DFT results

DFT (r2SCAN) predicts that Cu2Sb in which gallium replaces 3 of 8 antimony atoms (remark: it fails the test of stability) has a volume change on forming from the elements of -9.21 %, a heat of formation of 0.0323 eV/atom and an energy above competing phases of 0.0915 eV/atom.

DFT (r2SCAN) gives doubly substituted Cu10Sn3 (Cu → Ni at 8 of 20 Cu sites, Sn → Zn at 2 of 6 Sn sites) (remark: it fails the test of stability) a volume change on forming from the elements of -7.96 %, a heat of formation of -0.0596 eV/atom and an energy above competing phases of 0.0817 eV/atom.

DFT (r2SCAN) predicts that Cu2Al3 in which platinum replaces 4 of 8 copper atoms has a volume change on forming from the elements of 3.41 %, a heat of formation of -0.660 eV/atom and an energy above competing phases of 0.015 eV/atom.

DFT (r2SCAN) gives doubly substituted NiSn (Ni → Au at 4 of 10 Ni sites, Sn → Ga at 4 of 10 Sn sites) a volume change on forming from the elements of -6.00 %, a heat of formation of -0.248 eV/atom and an energy above competing phases of 0.045 eV/atom.

DFT (r2SCAN) gives Ag9In4 in which gallium replaces 8 of 16 indium atoms a volume change on forming from the elements of -5.50 %, a heat of formation of -0.0209 eV/atom and an energy above competing phases of 0.0121 eV/atom.

DFT (r2SCAN) predicts that doubly substituted Pd5Al3 (Pd → Ni at 8 of 20 Pd sites, Al → Zn at 5 of 12 Al sites) (remark: it fails the test of stability) has a volume change on forming from the elements of -6.11 %, a heat of formation of -0.5791 eV/atom and an energy above competing phases of 0.0578 eV/atom.

DFT (r2SCAN) predicts that doubly substituted Cu3Sn (Cu → Au at 6 of 30 Cu sites, Sn → Al at 2 of 10 Sn sites) has a volume change on forming from the elements of -7.20 %, a heat of formation of -0.0552 eV/atom and an energy above competing phases of 0.050 eV/atom.

DFT (r2SCAN) gives PtBi with Fe on 5 of 10 Pt sites and Ga on 3 of 10 Bi sites (remark: it fails the test of stability) a volume change on forming from the elements of -9.07 %, a heat of formation of -0.0192 eV/atom and an energy above competing phases of 0.27 eV/atom.

DFT (r2SCAN) predicts that doubly substituted CuSn (Cu → Au at 5 of 10 Cu sites, Sn → Zn at 1 of 10 Sn sites) has a volume change on forming from the elements of -0.902 %, a heat of formation of -0.130 eV/atom and an energy above competing phases of 0.0033 eV/atom.

DFT (r2SCAN) gives CuBi in which aluminum replaces 2 of 12 bismuth atoms (remark: it fails the test of stability) a volume change on forming from the elements of -3.86 %, a heat of formation of 0.0816 eV/atom and an energy above competing phases of 0.15 eV/atom.

DFT (r2SCAN) predicts that Ni2Al3 in which silver replaces 1 of 8 nickel atoms has a volume change on forming from the elements of -0.770 %, a heat of formation of -0.556 eV/atom and an energy above competing phases of 0.0092 eV/atom.

DFT (r2SCAN) predicts that the compound PdSn2 has a volume change on forming from the elements of -6.52 %, a heat of formation of -121.5 kJ/mol, an energy above competing phases of -7.2 kJ/mol, a Young's modulus of 89.1 GPa, a bulk modulus of 93 GPa and a shear modulus of 33 GPa.